compound; space group; system; method; result
BaCa₄Cd; P4/mmm; (001) in-plane biaxial strain of +1.5%; DFT (PBEsol); "density of electronic states g(E) within roughly 0.2 eV on either side of the Fermi level 1.100 states/eV per atom; E_strain 1.221 meV per atom; half-trace of the in-plane stress tensor (compression negative) 0.392 GPa"
Pd2AuTe6; P-31m; +1.2% biaxial strain in the (0001) plane; hybrid DFT (HSE06); density of electronic states g(E) within roughly 0.2 eV on either side of the Fermi level 0.454 states/eV per atom
Mo₂PtPd₃; Pmm2; -; DFT (r2SCAN); density of electronic states g(E) within roughly 0.2 eV on either side of the Fermi level 0.642 states/eV per atom
Y2Ir4InGe3; P-4m2; -; DFT (r2SCAN); density of electronic states g(E) within roughly 0.2 eV on either side of the Fermi level 0.540 states/eV per atom
BaSrMnSbO₆; F-43m; -; DFT (PBEsol); "density of electronic states g(E) within roughly 0.2 eV on either side of the Fermi level 0.147 states/eV per atom; spin polarization near the Fermi level 98.83 %; highest spin moment of any atom 3.149 Bohr magnetons"
Ga₂InN₂As; P3m1; -; hybrid DFT (HSE06); density of electronic states g(E) within roughly 0.2 eV on either side of the Fermi level 0.087 states/eV per atom
Zr₂FeSi₂; P4/mbm; (100) surface, slab thickness = 6.1 Å; BEEF-vdW; density of electronic states g(E) within roughly 0.2 eV on either side of the Fermi level 0.843 states/eV per atom
MgGePAs; R3m; -; DFT (PBEsol); "density of electronic states g(E) within roughly 0.2 eV on either side of the Fermi level 0.120 states/eV per atom; isotropic shear modulus μ (Hill approximation) 20.35 GPa; isotropic Young's modulus in the Voigt–Reuss–Hill (VRH) scheme 54.31 GPa; elastic modulus C11 88.23 GPa; elastic modulus C12 47.30 GPa; elastic modulus C13 31.23 GPa"
Ir5Al; P4/mmm; -; DFT (r2SCAN); density of electronic states g(E) within roughly 0.2 eV on either side of the Fermi level 1.032 states/eV per atom
DyAl3; Pm-3m; (111) surface, 7.3 Å film; DFT (r2SCAN); "density of electronic states g(E) within roughly 0.2 eV on either side of the Fermi level 1.290 states/eV per atom; spin polarization near the Fermi level -64.21 %; highest spin moment of any atom 4.856 Bohr magnetons"
LaLi₄In; Cmmm; -; DFT (r2SCAN); "density of electronic states g(E) within roughly 0.2 eV on either side of the Fermi level 0.554 states/eV per atom; direction-averaged Drude plasma frequency 3.667 eV; direction-averaged resistivity scaling figure of merit (ρ0λ) 17.83 10⁻¹⁶ Ω m²"
Sc₂In₂S; R-3m; -1% uniaxial strain parallel to [11-20]; hybrid DFT (HSE06); "density of electronic states g(E) within roughly 0.2 eV on either side of the Fermi level 0.490 states/eV per atom; E_strain 0.636 meV per atom; stress along the uniaxial loading direction (positive for tension) -0.862 GPa"
SrLa; P4/nmm; -; hybrid DFT (HSE06); density of electronic states g(E) within roughly 0.2 eV on either side of the Fermi level 1.021 states/eV per atom
Ti2CO; R3m; -; HSE12; density of electronic states g(E) within roughly 0.2 eV on either side of the Fermi level 0.073 states/eV per atom
antimony; R-3m; -; rev-vdW-DF2; density of electronic states g(E) within roughly 0.2 eV on either side of the Fermi level 0.226 states/eV per atom
Cu2Sb; Fm-3m; -; BEEF-vdW; "density of electronic states g(E) within roughly 0.2 eV on either side of the Fermi level 0.391 states/eV per atom; mean Fermi speed 8.724 10⁵ m/s"